Simulation summary

Mg4LaY (space group F-43m, cubic), -4.5% equibiaxial strain in (110) | PET-MAD-S 1.6 (machine-learned potential) | lowest Γ-point phonon frequency excluding acoustic modes (imaginary reported as negative) 84.33 cm⁻¹
Ga2PSb (space group I-42d, tetragonal) | PBEsol+D3(BJ) (remark: doubtful: it includes the strain energy of another functional's geometry) | E_form -0.19 eV atom⁻¹
F-43m BP(110)/C2/m BaBiO3(111) stack | r2SCAN+rVV10 | work of separation 1.89 J m⁻² | d_min (film–substrate) 1.34 Å | interface dipole (ID) 0.71 eV
CoTe (space group C2/m) | r²SCAN | shear elastic modulus 15 GPa | modulus of elasticity 36 GPa
Co3RhPd (space group Cmcm, orthorhombic) | r²SCAN | ⟨V_Bader⟩(Co) 10.7 Å3 | ⟨V_Bader⟩(Rh) 15.3 Å3 | ⟨V_Bader⟩(Pd) 15.1 Å3
GaAm2SbO7 (space group Imma, orthorhombic) | r²SCAN | magnetic moment per atom 1.09 μB/atom
CaPtAl2Si (space group I4mm) | r²SCAN | intraband plasma frequency 4.74 eV | root-mean-square Fermi velocity 7.77 ×10⁵ m/s | ρλ 17.5 ×10⁻¹⁶ Ω m² | lowest free-carrier plasma energy 3.99 eV | maximum Drude plasma frequency 5.07 eV | ρ0λ along the best axis 15.6 ×10⁻¹⁶ Ω m²
AgInSiSe4 (space group I-4, tetragonal) | G₀W₀@r2SCAN | smallest direct energy gap from single-shot GW with r²SCAN orbitals and eigenvalues 2.75 eV | difference between the direct and fundamental band gaps (G0W0 from r2SCAN) 0.21 eV
glassy antimony-selenium (30 at.% Sb and 70 at.% Se) | r2SCAN+rVV10 (remark: a learned potential made the glass) | mean coordination number (MCN) 2.49 | ΔEf -0.103 eV atom⁻¹
CsP2AtO8 (space group C2/m, monoclinic) | r²SCAN | splitting of the top two valence bands 0.16 eV
PtSbSe (space group P213, cubic) | PBEsol + SOC | electron-phonon coupling strength 0.49 | percentage of the electron-phonon coupling constant λ from the three lowest branches 17 % | critical temperature for superconductivity 0.74 K | anisotropic Tc 0.90 K | superconducting transition temperature from the McMillan formula 0.86 K | superconducting transition temperature from the Allen–Dynes formula 0.88 K
huntite-type TbAl3(BO3)4 | r²SCAN (remark: signs depend on the cell's orientation) | piezoelectric charge coefficient d11 5.8 pC/N | piezoelectric charge coefficient d14 -8.6 pC/N
PtCr2O8 (space group C2/m) | r2SCAN+rVV10 | shear elastic modulus 24.9 GPa | modulus of elasticity 61.2 GPa | Poisson ratio 0.23 | volumetric mass density 5.14 g/cm³ | inverse volume compressibility 28.3 GPa | elastic anisotropy (universal index) 4.9
Nb3V2Mo (space group Cmmm, orthorhombic) | r²SCAN | mean Bader charge on niobium atoms 0.14 e | mean Bader charge on vanadium atoms 0.19 e | mean Bader charge on molybdenum atoms -0.79 e
NiRhSn2 (space group P-3m1) | r²SCAN | hyperbolic window width 0.00 eV | absorptive part ε2 of the interband dielectric function averaged from 800 to 2500 nm 23
TlCu2Se2 (space group I4/mmm, tetragonal) | r²SCAN | intraband plasma frequency 3.03 eV | root-mean-square Fermi velocity 4.13 ×10⁵ m/s | ρλ 23.0 ×10⁻¹⁶ Ω m² | lowest free-carrier plasma energy 1.85 eV | maximum Drude plasma frequency 3.47 eV | ρ0λ along the best axis 17.4 ×10⁻¹⁶ Ω m²